DFT results

| compound | symmetry | case | theory | remark | highest power factor over relaxation time (300 K) [×10¹⁰ W/(m K² s)] | highest power factor over relaxation time (600 K) [×10¹⁰ W/(m K² s)] | highest power factor over relaxation time (900 K) [×10¹⁰ W/(m K² s)] |
|---|---|---|---|---|---|---|---|
| orthorhombic O6 Pd1 Pt2 Sr1 | Cmmm, orthorhombic | electrons | HSE06 with spin–orbit coupling | - | 5.2 | 15 | 30 |
| tetragonal As2 Be1 Ge1 | I-42d, tetragonal | electrons | r2SCAN with spin–orbit coupling | The undoped crystal's own electrons and holes change the coefficient by 10 μV/K or more up to 10¹⁸ per cm³ at 900 K, and the second set's often at heavier doping and lower temperature too. Those values hang on the gap, and on giving electrons and holes the same relaxation time. r2SCAN usually makes a gap too narrow. HSE06 gives these bands a gap of 1.19 eV | 10 | 40 | 83 |